Compound & Space group & System & Theory & Remark & Result \\
\hline
chalcopyrite CuBSe2 & - & Pd_Cu, doped with 25% palladium & DD-RSH-CAM & doubtful & theoretical largest spacing between adjacent energy levels near the Fermi level 1.104 eV \\
La2Pd4GaAl3 & P-4m2 & - & r2SCAN & - & ratio of absorption cross-section to particle volume for a small sphere suspended in water at wavelengths of 400 to 700 nm 31 μm²/μm³; ratio of absorption cross-section to particle volume for a small sphere suspended in water at wavelengths of 700 to 1350 nm 4.8 μm²/μm³ \\
monoclinic Fe2Tl3NaCl8 & C2, no. 5 & - & r2SCAN+U+rVV10 & - & largest sphere-integrated spin magnetisation 3.48 μ_B; energy difference E_non-AM − EAM between the most stable non-altermagnetic and altermagnetic orders -0.4 meV per magnetic atom \\
tetragonal NiCo3La2As4 & P-4m2, no. 115 & - & r2SCAN + SOC & - & orbital contribution to the Ni magnetic moment with spins oriented along the c axis 0.029 μ_B; local orbital moment on Ni for spin quantisation along the a axis 0.010 μ_B \\
Nb2Co3Ir & P63/mmc & - & r2SCAN & - & electronic DOS at the Fermi energy 1.20 per eV per atom \\
tetragonal CuLaBaO4 & I4mm, no. 107 & - & r2SCAN & - & lowest zone-center optical phonon frequency (negative if imaginary) 99.22 cm-1 \\
orthorhombic Pb3Ge5 & Amm2, no. 38 & - & PET-OMat-S (machine-learned potential) & doubtful: it relaxed to a cell whose proportions differ from the given one's by over 8% & lowest zone-center optical phonon frequency (negative if imaginary) 15.42 cm-1 \\
hexagonal AuCuLa & P-6m2, no. 187 & - & r2SCAN & metallic, and in good metals electrons carry most of the heat & bulk-to-shear modulus ratio 4.34; longitudinal wave velocity 3.30 km s⁻¹; transverse acoustic velocity 1.39 km s⁻¹; average sound velocity 1.57 km s⁻¹; Debye characteristic temperature 165 K; κL,min 0.42 W/mK \\
Cl3F & Cmc21 & - & r2SCAN+rVV10 & - & me* 1.50 m₀ \\
triclinic C24H22Cl2CoN6O2 & P-1, no. 2 & - & r2SCAN+rVV10 & - & magnetic moment on the cobalt atom 2.58 μ_B; magnetic moment on the chlorine atom 0.05 μ_B \\
rhombohedral BiErO3 & R3c, no. 161 & - & r2SCANh & 4f levels left out & theoretical minimum vertical gap between the valence and conduction bands 4.53 eV; theoretical Eg^SOC 3.97 eV \\
tetragonal RhCoMn6 & P4/mmm, no. 123 & - & r2SCAN & - & volume scaling exponent of the magnetic moment 0.87; bulk modulus of elasticity 99.5 GPa \\